r²SCAN+rVV10 predicts that CdSe (P63/m) has an electron effective mass m* of 0.16 m₀. In experiments on CdSe (P63mc), the electron mass is 0.13 m_e (mean value). r²SCAN+rVV10 predicts that the BeSe(110) [F-43m]/CuGaS2(110) [I-42d] interface has a W_sep of 1.39 J m-2, a min. cross-interface atomic distance of 2.07 angstrom and an interface dipole of -0.03 eV.